[r²SCAN] Al2Au3 in Pnma: CIELAB lightness = 86, redness (a*) = 1, b* = 0.00, C* (CIELAB color) = 1
[r2SCAN+rVV10] Cu2MgSiTe4 in I-42m, at 300 K: κph = 6.1 W/mK, isotopically pure κph = 6.2 W/mK, κL at 100 nm grain size = 2.9 W/mK, lattice thermal diffusivity αL = 4.3 mm²/s, CV = 1.42 MJ/(m³ K), mode-heat-capacity-weighted average anharmonic linewidth as a percentage of frequency = 1.3
[r²SCAN] Co2HoSi2 in I4/mmm: volume = 14.2 Å³ per atom
[r²SCAN] AlB3Sc in Cmcm: scandium 3d density of states at the Fermi energy per eV per scandium atom = 0.54, aluminum 3p density of states at the Fermi energy per eV per aluminum atom = 0.076, boron 2p density of states at the Fermi energy per eV per boron atom = 0.11